When intermetallic Sc3Au2Ga (space group P4/mmm, No. 123) is calculated with r2SCAN, the atomic volume is 19.2 Å^3/atom. We ran r2SCAN on intermetallic Rb2CuBi (space group Cmcm, No. 63) and found that its atomic volume is 38.1 Å^3/atom. We ran PBEsol on K2ScSbTe4 (space group P2/m, No. 10) and found that its atomic volume is 33.1 Å^3/atom. When the scandium indium aluminum nitride ScInAl2N4 (space group P2/m, No. 10) (at 2 GPa) is calculated with WC, the atomic volume is 10.0 Å^3/atom. When Cu6MnO8 (space group Fm-3m) is calculated with PBEsol, the atomic volume is 9.6 Å^3/atom. When the potassium yttrium copper phosphide KYCu2P2 (space group P-3m1, No. 164) is calculated with r2SCAN, the atomic volume is 20.1 Å^3/atom. When the yttrium platinum antimonide YPt6Sb (space group P4/mmm, No. 123) is calculated with r²SCAN+SOC, the atomic volume is 16.9 Å^3/atom. When Tl2CdSnSe4 (space group I-42m) is calculated with r²SCAN0, the atomic volume is 28.7 Å^3/atom.